BaBiBSe₄ (P2₁/m) by r2SCAN shifted to the HSE06 gap + spin-orbit coupling => RI (long-wavelength limit) 3.09, ε_∞ 9.52, 589 nm refractive index 3.98, Δn (long-wavelength limit) 0.090, birefringence Δn at 589 nm 0.381, absorption threshold for vertical transitions at α = 1 μm⁻¹ 1.73 eV
Si (Cm) by r2SCAN shifted to the HSE06 gap => RI (long-wavelength limit) 3.32, ε_∞ 11.0, 589 nm refractive index 3.82, Δn (long-wavelength limit) 0.074, birefringence Δn at 589 nm 0.136, absorption threshold for vertical transitions at α = 1 μm⁻¹ 2.46 eV; vs lab value: Si (Fd-3m): refractive index 3.42 (mid-infrared); Si (phase not stated): electronic permittivity 12 (optical dielectric constant)